First-principles data

With r2SCAN with spin–orbit coupling, we obtain for electrons in CuAsO3 in R-3 (remark: The undoped crystal's own electrons and holes change the coefficient by 10 μV/K or more up to 10²⁰ per cm³ at 300 K, up to 10²⁰ at 600 K and up to 10²⁰ at 900 K, and the second set's often at heavier doping and lower temperature too. Those values hang on the overlap, and on giving electrons and holes the same relaxation time. r2SCAN can close a real gap. HSE06 gives these bands a gap of 0.80 eV) a Seebeck coefficient (1e+18 cm⁻³ doping, 600 K) of -60 μV K⁻¹, a Seebeck coefficient (1e+19 cm⁻³ doping, 600 K) of -60 μV K⁻¹ and a Seebeck coefficient (1e+20 cm⁻³ doping, 600 K) of -59 μV K⁻¹.
With r2SCAN, we obtain for MoFe4Ru in F-43m an on-site magnetic moment m_Mo of -0.79 Bohr magnetons, an on-site magnetic moment m_Fe of 2.61 Bohr magnetons and an on-site magnetic moment m_Ru of 0.87 Bohr magnetons.
Calculations on Hg3 O6 Te1 in No. 206 with r2SCAN yield a per-atom electron population of the occupied O(2p) states of 5.1 and a centre of gravity of the occupied O 2p states with respect to the top of the valence band of -2.70 eV.
With r2SCAN, we obtain for Pd4Zn5Al in C2/m a mean Bader atomic volume of palladium of 18.1 Å³, a mean Bader atomic volume of zinc of 12.1 Å³ and a mean Bader atomic volume of aluminum of 7.1 Å³.
As measured, SiO2 (cristobalite) has a formation enthalpy of -909.5 kJ/mol (298 K). With r2SCAN0, we obtain for SiO2 (silicon(IV) oxide) in No. 198 a ΔEf of -3.09 eV/atom.
Calculations on Ni2 Ru1 Ta1 in No. 123 with r2SCAN yield a magnetic moment per atom of 0.14 Bohr magnetons per atom.
Calculations on CaLiAl in P-62m (on the lattice of CaMgAl) with TM yield a calculated band gap Eg of 0.00 eV.
With r2SCAN shifted to the HSE06 gap, we obtain for Mn1 Pa1 S2 Te1 in No. 11 a long-wavelength refractive index of 3.69, a high-frequency dielectric constant of 13.6, a 589 nm refractive index of 3.55, a double refraction at long wavelengths of 1.022, an optical anisotropy Δn (589 nm) of 0.421 and an absorption threshold for vertical transitions at α = 1 μm⁻¹ of 0.88 eV.
With r2SCAN, we obtain for Mg9 Sc2 Y1 in No. 166 a modulus of rigidity of 29.2 GPa, a Young's modulus (Y) of 72.0 GPa, a Poisson's ratio of 0.23, a crystallographic density Dx of 2.28 g/cc, a bulk modulus B of 44.7 GPa and a Ranganathan–Ostoja-Starzewski anisotropy index of 0.05.
Calculations on As1 Cu1 O4 in No. 109 with r2SCAN yield an E_above_hull of 72 meV atom⁻¹, a cohesive energy Ec of 3.97 eV/atom and a crystallographic density Dx of 5.96 g/cc.
Calculations on La3Mn2Sb3O14 in R-3m with r2SCAN+U yield an average Bader charge of La of 2.19 e, an average Bader charge of Mn of 1.56 e, an average Bader charge of Sb of 3.07 e and an average Bader charge of O of -1.35 e.
With r2SCAN+rVV10, we obtain for tetragonal HfSiO4(100) on top of TiO2(110) (P4_2/mnm) an interfacial work of separation of 0.75 J m⁻², a d_min (film–substrate) of 2.09 angstrom and an interfacial dipole of -0.49 eV.